Computed values

| Crystal | Symmetry | Theory | Remark | Mixing energy relative to Na3AsS4 and Na3PS4 in the Pmn21 structure [meV atom⁻¹] |
|---|---|---|---|---|
| Na6AsPS8 | Pm | r2SCAN+D3(BJ)-ATM | doubtful: it includes the strain energy of another functional's geometry | 0.233 |